Computed values

At the r2SCAN level, RhGe2 [C2/m] shows an average Bader volume of Rh of 17.0 Å^3 and an average Bader volume of Ge of 15.8 Å^3.

At the r2SCAN level, Ra2AuInO4 [P4/mmm] shows an average Bader volume of Ra of 27.9 Å^3, an average Bader volume of Au of 31.1 Å^3, an average Bader volume of In of 11.0 Å^3 and an average Bader volume of O of 13.7 Å^3.

According to r2SCAN, barium vanadate chloride [P63/m, hexagonal] has an average Bader volume of Ba of 24.4 Å^3, an average Bader volume of V of 7.6 Å^3, an average Bader volume of O of 16.8 Å^3 and an average Bader volume of Cl of 29.8 Å^3.

According to r2SCAN+rVV10, demicheleite-(Cl) (bismuth thiochloride) has an average Bader volume of Bi of 22.1 Å^3, an average Bader volume of S of 26.0 Å^3 and an average Bader volume of Cl of 29.1 Å^3.

At the r2SCAN level, Pd3NiTi2HfAs4 [Pm, monoclinic] shows an average Bader volume of Hf of 13.4 Å^3, an average Bader volume of Ti of 10.6 Å^3, an average Bader volume of Ni of 12.9 Å^3, an average Bader volume of Pd of 17.7 Å^3 and an average Bader volume of As of 20.4 Å^3.

At the r2SCAN+U level, Mn3Fe2O8 [Pmn21] shows an average Bader volume of Mn of 7.2 Å^3, an average Bader volume of Fe of 8.9 Å^3 and an average Bader volume of O of 12.0 Å^3.

At the r2SCAN level, SnZrMg14 [Amm2, orthorhombic] shows an average Bader volume of Mg of 17.8 Å^3, an average Bader volume of Zr of 60.3 Å^3 and an average Bader volume of Sn of 47.5 Å^3.

According to r2SCAN, LiNa5Cl6 [C2/m, monoclinic] has an average Bader volume of Na of 9.0 Å^3, an average Bader volume of Li of 4.0 Å^3 and an average Bader volume of Cl of 34.2 Å^3.

At the r2SCAN+rVV10 level, Hg2TeBr3 [P21/c, monoclinic] shows an average Bader volume of Hg of 24.9 Å^3, an average Bader volume of Te of 32.0 Å^3 and an average Bader volume of Br of 34.2 Å^3.

According to r2SCAN, PdRh3Ca2Sb4 [P-4m2, tetragonal] has an average Bader volume of Ca of 14.7 Å^3, an average Bader volume of Rh of 22.6 Å^3, an average Bader volume of Pd of 21.5 Å^3 and an average Bader volume of Sb of 24.4 Å^3.

At the r2SCAN level, CuNbF6 [P-31c] shows an average Bader volume of Cu of 11.2 Å^3, an average Bader volume of Nb of 8.9 Å^3 and an average Bader volume of F of 14.6 Å^3.

According to r2SCAN, CsMoO6P [Fddd, orthorhombic] has an average Bader volume of Cs of 34.0 Å^3, an average Bader volume of Mo of 9.0 Å^3, an average Bader volume of P of 2.8 Å^3 and an average Bader volume of O of 15.4 Å^3.